Computed values

Within r2SCAN, Cu4Zn3Ga2 (R-3m, #166) is found to have a mean Bader charge on copper atoms of -0.24 e, a mean Bader charge on zinc atoms of 0.19 e and a mean Bader charge on gallium atoms of 0.20 e.
Rb2Se(110) grown on LiC(101) was studied in r2SCAN+rVV10, where its interfacial work of separation equals 0.338 J/m^2, its minimum atom–atom distance between film and substrate equals 2.47 angstrom and its interface dipole potential equals -0.0860 eV.
ordered Ba0.25Ca0.75Br2 (R-3m, #166) was studied in r2SCAN+rVV10, where its energy separation ΔE to the next valence band equals 0.31 eV.
A neutral Vac(Mn) center (8-fold site) in Mn4FeGe3 (P-31m, #162) (32-atom cell) was studied in HSE06, where its DOS within ~0.4 eV of EF equals 0.295 states/eV per atom, its spin polarization around the Fermi energy equals -21.46 %, its total magnetization of the cell equals 62.77 μB and its maximum atom-resolved spin moment equals 3.877 μB.
Within r2SCAN, PdCoO2 on N-terminated diamond(111) is found to have an interface energy of 2.94 J/m^2.
Mg4Ag6InHg (P2_1/m, #11) (2 + 2 superlattice) was studied in PBEsol, where its atomic volume equals 18.0 Å³ per atom.
Within r2SCAN, V3GaC2 (P6_3/mmc, #194) is found to have a DOS within ~0.4 eV of EF of 0.507 states/eV per atom.
Cs3ScNp2Se6 (C2/m, #12) was studied in r2SCAN+rVV10, where its formation energy equals -1.81 eV atom⁻¹.